First-principles data

Ta₃V₂WSi (Cmm2) by DFT-r2SCAN -> unit-cell volume 217.8 Å³, number of formula units Z 2
Li₃AuS₂ (Ibam) by DFT-r2SCAN -> unit cell volume 410.4 Å³, number of formula units Z 4
YNi3Sn2 (P-62m) by DFT-r2SCAN -> conventional cell volume (18 atoms) 310.7 Å³
ZrSnS₂Se₂ (Imm2) by DFT-PBEsol -> unit cell volume (24 atoms) 591.1 Å³, volume per atom 24.63 Å³
HfZr₃CN₃ (Pm3̄m) by DFT-r2SCAN -> volume of the unit cell (Z = 1) 97.44 Å³, volume per atom 12.18 Å³
Ag₂HgSiSeTe₃ (Cm) by DFT-PBEsol (remark: doubtful: it relaxed to a cell whose proportions differ from the given one's by over 8%) -> unit cell volume 464.6 Å³, number of atoms in the cell 16
CuAuSn (I4/mmm) by DFT-HSE06 -> conventional cell volume (12 atoms) 219.1 Å³, volume per atom 18.26 Å³
LaIr2B2N (Fmmm) by DFT-HSE06 -> volume of the unit cell 303.3 Å³, number of formula units Z 4
HgCdTeSe (I212121) by r²SCAN+rVV10 -> volume of the unit cell 504.8 Å³, number of atoms in the cell 16, volume per atom 31.55 Å³
AlSnO2(BO3) (Cmc21) by DFT-r2SCAN -> conventional cell volume (32 atoms) 324.5 Å³, volume per atom 10.14 Å³
In₄BiS₃ (I4/mmm) by DFT-r2SCAN -> unit cell volume 394.0 Å³, number of formula units Z 2, volume per atom 24.63 Å³
Al₂NP (R3m) by PET-OMat-S (machine-learned potential) -> cell volume (hexagonal axes, Z = 3) 182.6 Å³, volume per atom 15.22 Å³